- Li-Nb-Pt-Hg compound LiNbPtHg (F-43m): PBEsol conventional cell volume 251.7 Å³, number of atoms in the cell 16
- V2MoSi6 (C222): r2SCAN conventional cell volume (18 atoms) 230.2 Å³, volume per atom 12.79 Å³
- Ti-Nb-Al compound TiNbAl₂ (Fm-3m): MACE-MPA-0 (machine-learned potential) conventional cell volume (16 atoms) 271.1 Å³, volume per atom 16.94 Å³
- calcium palladium oxide CaPd₂O₅ (P-1): r2SCAN conventional cell volume 414.7 Å³, number of formula units Z 4, volume per atom 12.96 Å³
- FeMgLaSrO₆ (P2₁/m): r2SCAN+rVV10 conventional cell volume (20 atoms) 226.6 Å³
- thallium copper tin sulfide Tl₂Cu₂SnS₄ (Ibam): vdW-DF-cx conventional cell volume (36 atoms) 794.9 Å³, volume per atom 22.08 Å³
- anatase hafnium oxide: PBEsol conventional cell volume 167.1 Å³, number of atoms in the cell 12, volume per atom 13.92 Å³
- C₆H₉BrN₄O (P-1): r2SCAN+rVV10 conventional cell volume 431.8 Å³, number of formula units Z 2, volume per atom 10.28 Å³
- TiZrGe (Cmcm): RPBE conventional cell volume 227.2 Å³, number of atoms in the cell 12
- Al₂Ti₂CN (Imm2): MACE-MPA-0 (machine-learned potential) conventional cell volume (12 atoms) 143.5 Å³, volume per atom 11.96 Å³
- Rb₆Fr₂TeSe₃ (Fmm2): PET-MAD-S 1.6 (machine-learned potential) conventional cell volume 2278 Å³, number of formula units Z 4
- hcp copper: EAM (force field) conventional cell volume 23.95 Å³, number of atoms in the cell 2
- NiMnC₂O₆ (R-3): PBE conventional cell volume (hexagonal axes, 30 atoms) 295.5 Å³
- BiSbSe3 (Pnma): LDA conventional cell volume 532.4 Å³, number of formula units Z 4
- SnZnCuAgTe₄ (C2): PET-OMAD-S (machine-learned potential) conventional cell volume 475.0 Å³, number of formula units Z 2
- WMoO6 (P4/mmm): PBE conventional cell volume 111.6 Å³, number of formula units Z 1